Computed values

Crystal, Theory, Remark, Result
amorphous SiₓZr₁₋ₓO₂ (x = 0.7)/4H-SiC insulator-semiconductor interface, r2SCAN with hybrid band edges, a learned potential made the glass; this method failed a lab check: barrier for electrons, electron barrier 1.949 eV
CaSi on top of diamond(100), r2SCAN with HSE06 band edges, this method failed its lab check, electron barrier 4.03 eV; hole barrier 1.26 eV
Cr3Ga on AlSb(001), r2SCAN with HSE06 band edges, this method failed its lab check, electron barrier 0.72 eV; hole barrier 0.85 eV
PdTe on Si(111), r2SCAN with HSE06 band edges, this method failed its lab check, electron barrier 0.64 eV; hole barrier 0.48 eV
Pt₃Sn on top of 4H-SiC(0001̄), r2SCAN with HSE06 band edges, this method failed its lab check, electron barrier 0.92 eV; hole barrier 2.22 eV
AgGaSe₂(101) with a TbTe(100) overlayer, r2SCAN+rVV10 with HSE06 band edges, this method failed a lab check: a barrier's change between two metals on one substrate; 4f levels left out, electron barrier -0.0697 eV; hole barrier 1.46 eV
SrCuAs(0001) with a Cu₃Al(001) overlayer, r2SCAN+rVV10 with HSE06 band edges, this method failed a lab check: a barrier's change between two metals on one substrate, electron barrier 0.77 eV; hole barrier -0.25 eV
P-6m2 WC(10-10) on Amm2 BaTiO3(100), r2SCAN+rVV10 with HSE06 band edges, this method failed a lab check: a barrier's change between two metals on one substrate, electron barrier 1.35 eV; hole barrier 2.16 eV